Formula; Symmetry; Method; Result
FrRhF4; C2/c; r²SCAN shifted to the HSE06 gap; "RI (589 nm, ⊥ bc plane) 1.73; c-axis refractive index at 589 nm 1.97; index of refraction for b-polarized light (589 nm) 1.97"
Au2BaO2; I4_1/amd; r²SCAN shifted to the HSE06 gap; "ordinary refractive index at 589 nm 2.58; c-axis refractive index at 589 nm 2.56"
O6TlUV; C2; r²SCAN shifted to the HSE06 gap; "index of refraction at 589 nm for light polarized 29° from the c-axis 1.89; index of refraction for b-polarized light (589 nm) 2.04; index of refraction at 35° to the a-axis for a wavelength of 589 nm 2.05"
Cu3O4Ti; P2_1/c; r²SCAN+U shifted to the HSE06 gap; "index of refraction at 589 nm approximately perpendicular to the bc-plane 2.81; index of refraction for b-polarized light (589 nm) 2.91; index of refraction at 589 nm for light polarized 8° from the c-axis 3.35"